First-principles data

1. monoclinic Hg3Se2Br2 (C2/m): r2SCAN+rVV10 shifted to the HSE06 gap theoretical absorption onset relative to the band gap 0.48 eV, direct-transition absorption onset at α = 10 × 10⁴ cm⁻¹ 3.41 eV, 589 nm absorption coefficient due to k-conserving transitions 0.00 per μm, maximum theoretical PV efficiency for a 0.5-micrometer-thick absorber (direct absorption only) 5.8 %
2. β-moly disilicide (P6_422): r2SCAN median optical transition energy 3.285 eV
3. trigonal TlPbSCl (P3m1): HSE06 theoretical band gap 1.43 eV
4. monoclinic SbAsTe3 (C2/m): r2SCAN with spin–orbit coupling (remark: The undoped crystal's own electrons and holes change the coefficient by 10 μV/K or more up to 10¹⁸ per cm³ at 300 K, up to 10¹⁹ at 600 K and up to 10²⁰ at 900 K, and the second set's often at heavier doping and lower temperature too. Those values, of which some even have their sign reversed, hang on the gap, and on giving electrons and holes the same relaxation time. r2SCAN usually makes a gap too narrow. HSE06 gives these bands a gap of 0.35 eV) electrical conductivity per relaxation time σ/τ of the undoped material in its most conductive direction at room temperature 0.14 ×10¹⁸ per Ω m s, electrical conductivity per relaxation time σ/τ of the undoped material in its most conductive direction at 600 K 2.1 ×10¹⁸ per Ω m s, electrical conductivity per relaxation time σ/τ of the undoped material in its most conductive direction at 900 K 6.5 ×10¹⁸ per Ω m s, relaxation-time-normalized conductivity at room temperature (undoped, second-highest principal value) 0.079 ×10¹⁸ per Ω m s, relaxation-time-normalized conductivity at 600 K (undoped, second-highest principal value) 1.1 ×10¹⁸ per Ω m s, relaxation-time-normalized conductivity at 900 K (undoped, second-highest principal value) 4.3 ×10¹⁸ per Ω m s
5. Al2V4O9 (C2/c), (001) surface, ending in V over 3 O, from the bulk band edges: HSE06 VBM depth below vacuum 4.65 eV
6. orthorhombic LaPuS3 (lanthanum plutonium sulfide) (Pnma): r2SCAN shifted to the HSE06 gap refractive index na at 589 nm 2.68, nb(589 nm) 2.69, refractive index at 589 nm for light polarized along c 2.87
7. rhombohedral RbTmS2 (rubidium thulium sulfide) (R-3m): r2SCAN and r2SCAN+rVV10 static relative permittivity 10.7
8. tetragonal Cd5SSe4(100) surface (I-4), t_film = 19.1 Å: r2SCAN+D3(BJ)-ATM surface EA 4.98 eV